Y3AlN (Pm-3m), Si substituting for Al, 1 in 8 by OFR2 => near-Fermi-level density of states (DOS, window half-width ≈ 0.4 eV) 0.424 states/eV per atom
Ca4Cu3Al (Pmm2) by HISS => near-Fermi-level density of states (DOS, window half-width ≈ 0.4 eV) 0.513 states/eV per atom